First-principles data

r²SCAN predicts that Ti4CO4 in #12 has a formation energy of -2.65 eV per atom.
rev-vdW-DF2 predicts that VNbSe4 in #160 (2 + 2 superlattice) has a formation energy of -0.79 eV per atom.
AM05 gives Ni3Ag6In2 in C2/m (remark: doubtful: it includes the strain energy of another functional's geometry) a formation energy of 0.11 eV per atom.
r²SCAN gives Al3AgSc6 in #11 a formation energy of -0.34 eV per atom.
r²SCAN gives ThLuS2 in #166 a formation energy of -2.06 eV per atom.
vdW-DF2 gives Ag2ZnGeTe4 in I-42m a formation energy of -0.18 eV per atom.
rVV10 gives SnZrS2TeSe in #9 (1 + 1 superlattice) (remark: doubtful: it includes the strain energy of another functional's geometry) a formation energy of -0.79 eV per atom.
rVV10 gives Ta3ReS6Se2 in Imm2 a formation energy of -0.93 eV per atom.